[Boltzmann equation in the hybrid HSE06] CsNiFeF6 (space group No. 74) (remark: without scattering by spins): κ_L anisotropy (max/min) at 300 K from the HSE06 phonon BTE = 1.17, lattice thermal conductivity along the least conductive direction at 300 K (BTE, HSE06) = 1.32 W/mK, direction-averaged lattice thermal conductivity κ_lat at 300 K from the HSE06 phonon BTE = 1.40 W/mK
[DFT (r2SCAN)] CsCu(BF4)2 (space group R-3): electron effective mass m* = 0.72 mₑ
[PET-OMAD-S (machine-learned potential)] HfSnS3Se (space group No. 44), (110) facet, 5.2 Å thick film: surface formation energy = 0.42 J m-2
[SevenNet-0 (machine-learned potential)] KLi2Sb (space group No. 38): minimum optical phonon frequency ω_min at the Γ point (imaginary modes negative) = 11.77 1/cm
[DFT (r2SCAN)] LaPdCu (space group No. 187): mean atomic volume = 21.6 Å^3/atom
[DFT (r2SCAN)] Pd2PtAgB (space group P4/mmm): electric field gradient (EFG) V_zz at boron nuclei = -0.53 ×10²¹ V/m², η_Q(B) = 0.00, magnitude of the B quadrupole coupling constant = 0.523 MHz, highest-frequency B NQR line = 0.261 MHz
[DFT (r2SCAN)] Ba2Ni4Ga3Ge (space group No. 115): unscreened Drude plasma frequency ħω_p = 4.17 eV, smallest eigenvalue of the unscreened plasma frequency tensor = 2.49 eV, lowest plasmon energy ħω_pl = 11.60 eV, −ε_1/ε_2 at 633 nm = 0.59, α_s (opaque sample) = 39 %, fraction of daylight transmitted by a 10-nm-thick film = 38 %
[DFT (r2SCAN)] Y8SiSe3S3 (space group No. 166): ε_2^inter(0.5 eV) = 66, ε_2^inter(0.75 eV) = 26, ε_2^inter(1 eV) = 21, ε_2^inter(1.25 eV) = 14, ε_2^inter(1.5 eV) = 12, ε_2^inter(2 eV) = 6.3
[r²SCAN+SOC] BaIrF6 (barium hexafluoroiridate(IV)) (space group No. 148): magnetic anisotropy energy density = -13.5 MJ/m³, magnetocrystalline energy = -11 meV per magnetic atom, spin magnetisation = 0.09 T
[DFT (r2SCAN)] LiAuCl4 (lithium tetrachloroaurate) (space group No. 15): conduction-band effective mass along b = 2.3 mₑ, effective mass of electrons at an angle of 2° to the normal of the ab plane = 2.5 mₑ, electron mass 2° off the a-axis = 9.5 mₑ
[HSE06+D3] HfTiS4 (space group No. 12), freestanding sheet, number of layers: 2: energy of cleavage = 0.28 J m-2
[hybrid DFT (HSE06)] Pd2B (space group No. 58), (100) in-plane biaxial strain of -1.2%: minimum optical phonon frequency ω_min at the Γ point (imaginary modes negative) = 90.99 1/cm
[BEEF-vdW] ZnAl3GeN5 (space group No. 8): D_calc = 4.31 g/cm3, energy relative to the most stable decomposition products = 22 meV/atom
[DFT (r2SCAN)] Sr3Pd8Cu (space group No. 160): formation enthalpy = -0.45 eV per atom
[DFT (r2SCAN)] InP(001)–Nb3Pt interface: interface energy per unit area = 0.14 J m-2
[r²SCAN+rVV10] ScI3 (space group R-3): average QTAIM atomic volume of Sc = 11.3 Å^3, average QTAIM atomic volume of I = 46.6 Å^3